First-principles data

crystal & symmetry & method & result \\
\hline
monoclinic La$_{3}$LuO$_{6}$ & Pm, monoclinic & RS-DDH & calculated width of the largest electronic gap close to E$_{F}$ 5.851 eV; calculated E$_{gap}$ (HOMO-LUMO) 5.851 eV \\
Rb3TlBr4 & I4/mmm & r²SCAN+rVV10 & convex hull distance ΔE$_{hull}$ 11 meV atom⁻¹; cohesive energy (E$_{coh}$) 3.06 eV atom⁻¹; density ρ 4.16 g/cm3; formation energy per atom including spin-orbit coupling -1.692 eV atom⁻¹ \\